First-principles data

AlPO4 (P21)
functional: GGA-PBEsol
cell volume V (12 atoms): 189.2 Å³

cubic Rh4Ni3PtGe4 (P-43m, No. 215)
functional: r2SCAN+SOC
volume of the conventional unit cell: 177.0 Å³
number of formula units Z: 1

cubic LiSiB (F-43m, No. 216)
functional: r²SCAN
cell volume (Z = 4): 124.4 Å³
volume per atom: 10.37 Å³

monoclinic Ga2AlNAs2 (Cm, No. 8)
functional: r²SCAN
cell volume: 226.3 Å³
number of formula units Z: 2
volume per atom: 18.86 Å³